Simulation summary

At the DFT-r2SCAN level, Ca3AuSn3 intermetallic in C2/m shows a unit cell volume of 772.5 Å³ and a number of atoms in the cell of 28.
According to MACE-MPA-0 (machine-learned potential), AgCoS2 in P63/mmc has a conventional cell volume of 139.5 Å³, a number of formula units Z of 2 and a volume per atom of 17.43 Å³.
At the r²SCAN+D3(BJ) level, Nb2W2S5Se3 in Pm shows a unit cell volume of 236.8 Å³ and a number of formula units Z of 1.
According to DFT-r2SCAN, the palladium mercury phosphide Pd5HgP in P4/mmm has a volume of the unit cell of 109.6 Å³ and a number of formula units Z of 1.
According to DFT-r2SCAN, PdGa intermetallic in Pnma has a unit-cell volume of 126.6 Å³, a number of formula units Z of 4 and a volume per atom of 15.83 Å³.
At the DFT-r2SCAN level, the calcium ruthenium nitride Ca4RuN4 in P-1 shows a cell volume V (18 atoms) of 273.2 Å³ and a volume per atom of 15.18 Å³.
At the PET-MAD-S 1.6 (machine-learned potential) level, HfVCS in P-6m2 shows a volume of the unit cell of 105.3 Å³ and a number of atoms in the cell of 8.
At the SevenNet-0 (machine-learned potential) level, the lithium copper oxide Li5CuO4 in P-1 shows a cell volume V of 93.47 Å³ and a number of formula units Z of 1.
According to PET-MAD-S 1.6 (machine-learned potential), the silver telluride Ag3Te in Pm-3m has a conventional cell volume (Z = 1) of 81.21 Å³.
At the r²SCAN+U level, the titanium tin oxide TiSn2O4 in P42/mbc shows a unit-cell volume of 432.6 Å³, a number of atoms in the cell of 28 and a volume per atom of 15.45 Å³.
At the PET-MAD-S 1.6 (machine-learned potential) level, Al2Pb intermetallic in P-3m1 shows a volume of the unit cell (Z = 1) of 65.69 Å³.
According to PET-OMAD-S (machine-learned potential), the yttrium scandium telluride YScTe in P4/nmm has a unit cell volume (Z = 2) of 145.0 Å³.